{"compound": "BaBeS2 (barium beryllium sulfide)", "space_group": "Ama2", "method": "r²SCAN with spin–orbit coupling", "SOC-corrected r2SCAN band gap [eV]": 3.20}
{"compound": "C9H14O3", "space_group": "P-1", "method": "r²SCAN with spin–orbit coupling", "SOC-corrected r2SCAN band gap [eV]": 3.25}
{"compound": "Rb6OSe2", "space_group": "P-3m1", "method": "r²SCAN with spin–orbit coupling", "SOC-corrected r2SCAN band gap [eV]": 2.02}
{"compound": "LaNI", "space_group": "C2/m", "method": "r²SCAN with spin–orbit coupling", "SOC-corrected r2SCAN band gap [eV]": 0.85}